First-principles data

crystal  space group  functional  result
β-strontium cyanamide  R-3m  optB86b-vdW  volume of the conventional unit cell (hexagonal axes, Z = 3) 204.4 Å³
B2 AuZn  Pm-3m  r²SCAN  volume of the conventional unit cell (2 atoms) 31.48 Å³; volume per atom 15.74 Å³
SnSTe  R-3m  rev-vdW-DF2  volume of the conventional unit cell (hexagonal axes, 18 atoms) 480.7 Å³
RbCu2VS4  Ama2  r²SCAN  volume of the conventional unit cell (Z = 4) 734.4 Å³